Calculated properties

## Rb2TaNbO6 (space group I4mm)
r²SCAN results
calculated least direct gap: 2.24 eV